DFT results

Task: estimate the DFT (r2SCAN) result for UAsSe (P4/nmm).
Answer: E_hull 0.0 meV atom⁻¹, E_coh 4.96 eV atom⁻¹, electronic DOS g(EF) 0.54 per eV per atom, unrenormalised electronic heat capacity coefficient 3.84 mJ/(mol K²), calculated density 9.37 g/cc and formation energy with SOC -1.322 eV atom⁻¹
In the lab, UAsSe (P4/nmm) shows a density of 9.831 g/cm³ (PbFCl type, X-ray diffraction).

Task: estimate the DFT (r2SCAN) result for In2CoLa6 (C2/m).
Answer: E_hull 15 meV atom⁻¹, E_coh 4.04 eV atom⁻¹, electronic DOS g(EF) 0.92 per eV per atom, unrenormalised electronic heat capacity coefficient 19.44 mJ/(mol K²) and calculated density 6.51 g/cc

Q: What does DFT (r2SCAN) give for Zn2MgY (P63/mmc)?
A: The E_hull is 11 meV atom⁻¹, the E_coh is 2.54 eV atom⁻¹, the electronic DOS g(EF) is 0.27 per eV per atom, the unrenormalised electronic heat capacity coefficient is 2.56 mJ/(mol K²) and the calculated density is 5.05 g/cc.

Task: estimate the r²SCAN+rVV10 result for AgMnSnTe3 (P21/m).
Answer: E_hull 87 meV atom⁻¹, E_coh 3.18 eV atom⁻¹, electronic DOS g(EF) 0.25 per eV per atom, unrenormalised electronic heat capacity coefficient 3.48 mJ/(mol K²), calculated density 6.69 g/cc and formation energy with SOC -0.234 eV atom⁻¹

Q: What does DFT (r2SCAN) give for IrPt2Al3 (P4/mmm)?
A: The E_hull is 87 meV atom⁻¹, the E_coh is 5.88 eV atom⁻¹, the electronic DOS g(EF) is 0.30 per eV per atom, the unrenormalised electronic heat capacity coefficient is 4.32 mJ/(mol K²), the calculated density is 13.02 g/cc and the formation energy with SOC is -0.967 eV atom⁻¹.

Q: What does DFT (r2SCAN) give for Al5Co6Ge (Cmmm)?
A: The E_hull is 9 meV atom⁻¹, the E_coh is 4.64 eV atom⁻¹, the electronic DOS g(EF) is 0.23 per eV per atom, the unrenormalised electronic heat capacity coefficient is 6.4 mJ/(mol K²) and the calculated density is 6.79 g/cc.

Q: What does DFT (r2SCAN) give for Al3CuPd2Y3 (P-62m)?
A: The E_hull is 0.0 meV atom⁻¹, the E_coh is 4.69 eV atom⁻¹, the electronic DOS g(EF) is 0.50 per eV per atom, the unrenormalised electronic heat capacity coefficient is 10.62 mJ/(mol K²) and the calculated density is 5.91 g/cc.

Task: estimate the DFT (r2SCAN) result for ZnMn2C (R3m).
Answer: E_hull 43 meV atom⁻¹, E_coh 3.95 eV atom⁻¹, electronic DOS g(EF) 0.32 per eV per atom, unrenormalised electronic heat capacity coefficient 2.96 mJ/(mol K²) and calculated density 6.82 g/cc

Task: estimate the DFT (r2SCAN) result for Pt2FeHf (I4/mmm).
Answer: E_hull 52 meV atom⁻¹, E_coh 6.43 eV atom⁻¹, electronic DOS g(EF) 0.44 per eV per atom, unrenormalised electronic heat capacity coefficient 4.16 mJ/(mol K²), calculated density 16.59 g/cc and formation energy with SOC -0.820 eV atom⁻¹

Task: estimate the DFT (r2SCAN) result for Au3Pt2Mg4 (C2/m).
Answer: E_hull 47 meV atom⁻¹, E_coh 3.82 eV atom⁻¹, electronic DOS g(EF) 0.24 per eV per atom, unrenormalised electronic heat capacity coefficient 5.04 mJ/(mol K²), calculated density 12.02 g/cc and formation energy with SOC -0.643 eV atom⁻¹

Task: estimate the r²SCAN+rVV10 result for La6Sb5As (C2/m).
Answer: E_hull 13 meV atom⁻¹, E_coh 5.09 eV atom⁻¹, electronic DOS g(EF) 0.07 per eV per atom, unrenormalised electronic heat capacity coefficient 1.9 mJ/(mol K²), calculated density 6.19 g/cc and formation energy with SOC -1.565 eV atom⁻¹

Q: What does DFT (r2SCAN) give for IrTeSe2 (P1)?
A: The E_hull is 92 meV atom⁻¹, the E_coh is 3.84 eV atom⁻¹, the electronic DOS g(EF) is 0.03 per eV per atom, the unrenormalised electronic heat capacity coefficient is 0.28 mJ/(mol K²), the calculated density is 8.08 g/cc and the formation energy with SOC is -0.219 eV atom⁻¹.

Task: estimate the DFT (r2SCAN) result for Pb3NiLa5 (P63/mcm).
Answer: E_hull 42 meV atom⁻¹, E_coh 4.32 eV atom⁻¹, electronic DOS g(EF) 0.78 per eV per atom, unrenormalised electronic heat capacity coefficient 16.47 mJ/(mol K²), calculated density 7.87 g/cc and formation energy with SOC -0.698 eV atom⁻¹

Task: estimate the DFT (r2SCAN) result for GaZnMg (C2/m).
Answer: E_hull 37 meV atom⁻¹, E_coh 2.13 eV atom⁻¹, electronic DOS g(EF) 0.27 per eV per atom, unrenormalised electronic heat capacity coefficient 1.89 mJ/(mol K²) and calculated density 5.05 g/cc

Task: estimate the DFT (r2SCAN) result for ZnAg2 (C2/m).
Answer: E_hull 16 meV atom⁻¹, E_coh 2.43 eV atom⁻¹, electronic DOS g(EF) 0.27 per eV per atom, unrenormalised electronic heat capacity coefficient 1.89 mJ/(mol K²) and calculated density 9.64 g/cc

Q: What does DFT (r2SCAN) give for MnY3B7 (Cmcm)?
A: The E_hull is 0.0 meV atom⁻¹, the E_coh is 5.99 eV atom⁻¹, the electronic DOS g(EF) is 0.20 per eV per atom, the unrenormalised electronic heat capacity coefficient is 5.3 mJ/(mol K²) and the calculated density is 5.23 g/cc.

Q: What does DFT (r2SCAN) give for VCr2Ge (P42/mmc)?
A: The E_hull is 44 meV atom⁻¹, the E_coh is 4.02 eV atom⁻¹, the electronic DOS g(EF) is 0.49 per eV per atom, the unrenormalised electronic heat capacity coefficient is 4.64 mJ/(mol K²) and the calculated density is 7.42 g/cc.

Q: What does DFT (r2SCAN) give for Ag4Se2F (Cmcm)?
A: The E_hull is 35 meV atom⁻¹, the E_coh is 2.89 eV atom⁻¹, the electronic DOS g(EF) is 0.22 per eV per atom, the unrenormalised electronic heat capacity coefficient is 3.64 mJ/(mol K²) and the calculated density is 7.54 g/cc.

Task: estimate the DFT (r2SCAN) result for Al3Pt4Sc (R-3m).
Answer: E_hull 90 meV atom⁻¹, E_coh 5.81 eV atom⁻¹, electronic DOS g(EF) 0.26 per eV per atom, unrenormalised electronic heat capacity coefficient 4.88 mJ/(mol K²), calculated density 12.02 g/cc and formation energy with SOC -1.090 eV atom⁻¹

Q: What does DFT (r2SCAN) give for CuIr2Ge (Fm-3m)?
A: The E_hull is 77 meV atom⁻¹, the E_coh is 5.60 eV atom⁻¹, the electronic DOS g(EF) is 0.30 per eV per atom, the unrenormalised electronic heat capacity coefficient is 2.80 mJ/(mol K²), the calculated density is 16.22 g/cc and the formation energy with SOC is -0.066 eV atom⁻¹.

Task: estimate the DFT (r2SCAN) result for Y2CuGe2 (C2/m).
Answer: E_hull 47 meV atom⁻¹, E_coh 4.78 eV atom⁻¹, electronic DOS g(EF) 0.42 per eV per atom, unrenormalised electronic heat capacity coefficient 5.00 mJ/(mol K²) and calculated density 6.36 g/cc

Task: estimate the DFT (r2SCAN) result for AlTi2Si2 (P4/mbm).
Answer: E_hull 71 meV atom⁻¹, E_coh 5.04 eV atom⁻¹, electronic DOS g(EF) 0.51 per eV per atom, unrenormalised electronic heat capacity coefficient 6.00 mJ/(mol K²) and calculated density 4.01 g/cc

Q: What does DFT (r2SCAN) give for GaPd2Mg (Fm-3m)?
A: The E_hull is 0.0 meV atom⁻¹, the E_coh is 3.90 eV atom⁻¹, the electronic DOS g(EF) is 0.37 per eV per atom, the unrenormalised electronic heat capacity coefficient is 3.52 mJ/(mol K²) and the calculated density is 8.56 g/cc.

Q: What does DFT (r2SCAN) give for Pt4Mg7La3 (C2/m)?
A: The E_hull is 36 meV atom⁻¹, the E_coh is 4.09 eV atom⁻¹, the electronic DOS g(EF) is 0.62 per eV per atom, the unrenormalised electronic heat capacity coefficient is 20.3 mJ/(mol K²), the calculated density is 7.28 g/cc and the formation energy with SOC is -0.750 eV atom⁻¹.